{"formula": "SnS₂/PtTeS bilayer", "xc": "HSE06 with r²SCAN's spin-orbit shift", "calculated Eg(bottom layer) [eV]": 1.23, "calculated Eg(top layer) [eV]": 2.46}
{"formula": "ZrSeS/PtSSe bilayer", "xc": "HSE06 with r²SCAN's spin-orbit shift", "calculated Eg(bottom layer) [eV]": 2.11, "calculated Eg(top layer) [eV]": 1.38}
{"formula": "TeO₂/HfSe₃ bilayer", "xc": "HSE06 with r²SCAN's spin-orbit shift", "calculated Eg(bottom layer) [eV]": 1.05, "calculated Eg(top layer) [eV]": 3.67}
{"formula": "CH/MgAl₂S₄ bilayer", "xc": "HSE06 with r²SCAN's spin-orbit shift", "calculated Eg(bottom layer) [eV]": 3.02, "calculated Eg(top layer) [eV]": 4.32}
{"formula": "PtSTe on ZrSeS", "xc": "HSE06 with r²SCAN's spin-orbit shift", "remark": "unreliable, as it has next to no gap", "calculated Eg(bottom layer) [eV]": 1.38, "calculated Eg(top layer) [eV]": 1.23}